Simulation summary

Formula  Space group  System  Theory  Lowest optical phonon at the zone centre (negative if imaginary) [cm⁻¹]
In2GeTe  I-42d  +1.6% biaxial strain in the (001) plane  PET-MAD-S 1.6 (machine-learned potential)  40.71